Computed values

We ran MEAM (force field) on L12 NiPt3 (space group Pm-3m) and found that its unit cell volume (Z = 1) is 56.32 Å³. We ran HSE on PbCuSr2Te4 (space group P2/m, no. 10) and found that its volume of the conventional unit cell is 270.7 Å³, its number of formula units Z is 1 and its volume per atom is 33.83 Å³. When MoWSSe3 (space group P3m1, no. 156) is calculated with r2SCAN+D3(BJ), the unit cell volume is 118.8 Å³ and the number of atoms in the cell is 6. We ran PBE+D3(BJ) on NiPS3 (space group C2/m, no. 12) (remark: not the ground state) and found that its unit-cell volume (20 atoms) is 353.8 Å³.